Simulation summary

Ba₂MgFe₂B₂P₄O₁₈ [P1] by r2SCAN+U -> field gradient Vzz (Mg) 1.87 ×10²¹ V/m², field gradient's asymmetry (Mg) 0.83, quadrupole coupling size (Mg) 9.02 MHz, highest NQR line (Mg) 2.45 MHz
RbNaMgP2O7 [Cmc21], electrons by r2SCAN + spin-orbit coupling -> highest power factor over relaxation time (300 K) 3.1 ×10¹⁰ W/(m K² s), highest power factor over relaxation time (600 K) 8.6 ×10¹⁰ W/(m K² s), highest power factor over relaxation time (900 K) 16 ×10¹⁰ W/(m K² s)
Imma MgB7(010) on Fm-3m GeTe(110) by r2SCAN+rVV10 with HSE06 band edges -> valence offset (film less substrate) -1.18 eV, conduction offset (film less substrate) 0.69 eV
CdSnAsP [I2₁2₁2₁], Pm dopant on a Cd site, Δμ at the growth limit of lowest defect ΔH_f by r2SCAN+rVV10 with HSE06 band edges -> formation energy with Fermi level in mid gap 1.57 eV
PtSnSe [Pca2₁], temperature: 300 by Boltzmann equation in PET-MAD, on a structure that the potential relaxed and DFT didn't -> share of the lattice thermal conductivity that is tunnelling between modes at 300 K by the Boltzmann equation in a learned potential 0.66 %, share of the heat-carrying phonons' scattering that is by four-phonon collisions at 300 K by the Boltzmann equation in a learned potential 2.8 %, free path beyond which half of the heat is carried at 300 K by the Boltzmann equation in a learned potential 116.2 nm, lattice thermal conductivity along a at 300 K by the Boltzmann equation in a learned potential 12.33 W/(m K), lattice thermal conductivity along b at 300 K by the Boltzmann equation in a learned potential 10.55 W/(m K), lattice thermal conductivity along c at 300 K by the Boltzmann equation in a learned potential 12.29 W/(m K)
TaCrAl [Imma] by DFT-r2SCAN -> quadrupole coupling size (Cr) 6.97 MHz, highest NQR line (Cr) 3.48 MHz, field gradient Vzz (Al) -1.76 ×10²¹ V/m², field gradient's asymmetry (Al) 0.94, quadrupole coupling size (Al) 6.25 MHz, highest NQR line (Al) 1.67 MHz
PdSnSe₄ [C2/m], 2D slab, 1L nanosheet by HSE06+BSE -> binding energy of the lowest direct exciton 0.492 eV
Ca₃BiO₆ [R3̄] by DFT-r2SCAN -> rms displacement along one axis at 0 K (Ca) 0.049 Å, rms displacement along one axis at 0 K (Bi) 0.031 Å, rms displacement along one axis at 0 K (O) 0.061 Å